Crystal & Symmetry & System & Functional & Remark & Result \\
\hline
TiBi4 & Ibam & - & r2SCAN+rVV10 & - & CIE L* 82; a* value 0.00; CIE b* 2; C* (CIELAB color) 2 \\
YGa6 (001) & P4/nbm & terminated by a half-occupied layer of Y, with Ga beneath & DFT-r2SCAN & - & vacuum work function 3.31 eV \\
TlCaCuCl4 & P21/m & - & r2SCAN+rVV10 & - & theoretical lowest direct energy gap with spin–orbit effects 2.48 eV \\
C2H3InO5 & I-42d & - & r2SCAN and r2SCAN+rVV10 & signs depend on the cell's orientation & electrooptic constant r41 0.22 pm/V; electrooptic constant r63 0.14 pm/V \\